Within PET-OMat-S (machine-learned potential), RuRh4Ni5 in P3m1 (+2.25% biaxial strain in the (0001) plane) is found to have an atomic volume of 13.0 Å³ per atom. HfV₃In₂C₂ in P3m1, no. 156 was studied in r2SCAN, where its atomic volume equals 14.4 Å³ per atom. R-3m KPrO2(0001) on P63/mmc MoSe2(0001) was studied in r²SCAN+rVV10 with HSE06 band edges (remark: 4f levels left out), where its Ev(KPrO₂) - Ev(MoSe₂) equals 0.195 eV and its Ec(KPrO₂) - Ec(MoSe₂) equals 3.82 eV. Sn3Se2S2 in C2/m was studied in r²SCAN + SOC (remark: The undoped crystal's own electrons and holes change the coefficient by 10 μV/K or more up to 10¹⁸ per cm³ at 600 K and up to 10¹⁹ at 900 K, and the second set's often at heavier doping and lower temperature too. Those values, of which some even have their sign reversed, hang on the gap, and on giving electrons and holes the same relaxation time. r2SCAN usually makes a gap too narrow. HSE06 gives these bands a gap of 0.94 eV), where its thermopower S (undoped, T = 300 K) equals -464 μV K⁻¹, its thermopower S (undoped, T = 600 K) equals -261 μV K⁻¹ and its thermopower S (undoped, T = 900 K) equals -206 μV K⁻¹. The point defect v(Zn)× in ScPdZn₄ in F-43m, no. 216 (24-atom simulation cell) was studied in HSE06 (remark: doubtful), where its density of states N(E) averaged over approximately EF ± 0.4 eV equals 0.445 states/eV per atom. Pd₃Bi₂Sb₂ in C2/m, no. 12 was studied in r2SCAN, where its volume-normalised absorption cross-section of a small spherical particle in water over 400–700 nm equals 17 μm²/μm³ and its volume-normalised absorption cross-section of a small spherical particle in water over 700–1350 nm equals 3.7 μm²/μm³. Within r²SCAN+rVV10, KAsSe₂ in Cc, no. 9 is found to have a barycentre of the filled part of the Se 4p band referenced to the valence band edge Ev of -1.77 eV. Within r²SCAN + SOC, holes in hafnium zirconate in P-1, no. 2 is found to have a peak τ-scaled power factor σS²/τ at 300 K of 14 ×10¹⁰ W/(m K² s), a peak τ-scaled power factor σS²/τ at 600 K of 28 ×10¹⁰ W/(m K² s) and a peak τ-scaled power factor σS²/τ at 900 K of 40 ×10¹⁰ W/(m K² s).